r2SCAN+rVV10 run on C6H12N2O4Pd (P-1) finished: electron mass (along c) = 5.7 m_e, electron mass (at 26° from a) = 20 m_e
r2SCAN+rVV10 run on Li2PbGeTe4 (Cm) finished: electron mass (at 10° from a) = 0.60 m_e, electron mass (along b) = 0.61 m_e, electron mass (at 10° from the normal to the ab plane) = 0.93 m_e
r2SCAN+U run on Li2Fe2TiO5 (lithium iron titanium oxide) (No. 1) finished: electron mass (along [1−10]) = 2.1 m_e
r2SCAN+rVV10 run on C28H16Br4N4 (No. 2) finished: electron mass (at 28° from [10−1]) = 2.0 m_e, electron mass (at 7° from [101]) = 2.9 m_e, electron mass (at 9° from the normal to the ac plane) = 11 m_e
r2SCAN+U run on MgFe2Mo2O8Cl2 (No. 12) finished: electron mass (along b) = 1.6 m_e, electron mass (along a) = 2.6 m_e, electron mass (along c) = 35 m_e
r2SCAN+U+rVV10 run on Na2MnCl6 (sodium manganese chloride) (No. 148) finished: electron mass (in the ab plane) = 2.6 m_e, electron mass (along c) = 1.4 m_e
r2SCAN+U run on Rb4U3NpO12 (rubidium uranium neptunium oxide) (No. 139) finished: electron mass (in the ab plane) = 43 m_e
r2SCAN run on LiBaUN3 (lithium barium uranium nitride) (No. 11) finished: electron mass (along b) = 2.7 m_e, electron mass (at 2° from [10−1]) = 16 m_e, electron mass (at 2° from [101]) = 37 m_e
r2SCAN+U run on MgV4O4(PO4)4 (No. 2) finished: electron mass (at 8° from [110]) = 3.1 m_e, electron mass (at 12° from [1−10]) = 4.5 m_e, electron mass (at 2° from the normal to the ab plane) = 34 m_e
r2SCAN+rVV10 run on K3ClF2 (Immm) finished: electron mass (along b) = 0.49 m_e, electron mass (along a) = 0.53 m_e, electron mass (along c) = 0.60 m_e
r2SCAN run on InGeF7 (No. 4) finished: electron mass (at 4° from the normal to the ab plane) = 0.43 m_e, electron mass (along b) = 0.45 m_e, electron mass (at 4° from a) = 0.47 m_e
r2SCAN+rVV10 run on AgMg3Cl8 (silver magnesium chloride) (No. 12) finished: electron mass (along b) = 8.6 m_e, electron mass (at 10° from c) = 13 m_e, electron mass (at 10° from the normal to the bc plane) = 30 m_e